First-principles data

PET-OMAD-S (machine-learned potential) run on Pt2Mo-type MoNi2 (Immm, no. 71) finished: lowest optical phonon at the zone centre (negative if imaginary) = 164.4 cm⁻¹, mean linear thermal expansion coefficient at 300 K = 9.239 10⁻⁶/K, mean Grüneisen parameter at 300 K = 2.074, heat capacity at constant pressure at 300 K = 70.41 J/(mol K), entropy at 298.15 K = 84.06 J/(mol K)